1. TiV2 (space group P63/mmc): r2SCAN conventional cell volume 178.8 Å³, number of atoms in the cell 12
2. wurtzite CdS (space group P63mc): PET-OMAD-S+D3(BJ) (machine-learned potential) conventional cell volume 96.16 Å³, number of atoms in the cell 4, volume per atom 24.04 Å³